{"compound": "ScSbF6", "space_group": "P1, No. 1", "method": "r2SCAN+rVV10", "unit cell volume (16 atoms) [Å³]": 249.0}
{"compound": "Au3NbTe4", "space_group": "P-42m, No. 111", "method": "MACE-MPA-0 (machine-learned potential)", "unit cell volume (Z = 1) [Å³]": 247.2, "volume per atom [Å³]": 30.90}
{"compound": "ordered Sc2Se0.5Te2.5", "space_group": "Cm, No. 8", "method": "rVV10", "unit cell volume (20 atoms) [Å³]": 587.8}
{"compound": "Ta3B4As2", "space_group": "Immm, No. 71", "method": "DFT (r2SCAN)", "unit cell volume (Z = 2) [Å³]": 233.6}
{"compound": "YCo2Ge2", "space_group": "I4/mmm, No. 139", "method": "DFT-PBEsol", "unit cell volume [Å³]": 152.5, "number of atoms in the cell": 10}
{"compound": "Bi2RuAlO6", "space_group": "P4/mmm, No. 123", "method": "DFT-PBEsol", "unit cell volume [Å³]": 114.1, "number of atoms in the cell": 10}
{"compound": "CaYGe3", "space_group": "Cmcm, No. 63", "method": "DFT (r2SCAN)", "unit cell volume (20 atoms) [Å³]": 451.2}
{"compound": "SrHgS2", "space_group": "R-3m, No. 166", "method": "DFT (r2SCAN)", "unit cell volume (hexagonal axes) [Å³]": 407.5, "number of atoms in the cell": 12, "volume per atom [Å³]": 33.96}